Simulation summary

SevenNet-0 (machine-learned potential) run on Ni3In (space group Pm-3m) finished: cell volume = 52.08 Å³, number of atoms in the cell = 4
r2SCAN+rVV10 run on monoclinic Mg1 P1 Pd3 (space group No. 11) finished: cell volume = 154.5 Å³, number of formula units Z = 2
HSE06 run on CaHf(PO4)2 (space group C2/m) finished: cell volume V (Z = 2) = 318.7 Å³, volume per atom = 13.28 Å³
r2SCAN run on tetragonal Cu1 F4 Sr1 (space group No. 140) finished: unit cell volume = 339.4 Å³, number of formula units Z = 4, volume per atom = 14.14 Å³